First-principles data

Formula; Space group; Case; Theory; Result
SrBi; P6_3/mmc; -; r2SCAN; cell volume per atom 39.5 A^3/atom
antifluorite dipotassium telluride; -; +2% isotropic strain within the (001) plane; GW (G0W0 from PBEsol); computed smallest direct gap 3.614 eV
rhombohedral graphite (carbon); R-3m; free-standing 2D crystal, 3-layer stack; vdW-DF; cleavage energy Ecl 0.66 J/m^2
DyPt3Ga2; P6_3/mmc; -; r2SCAN; cell volume per atom 17.1 A^3/atom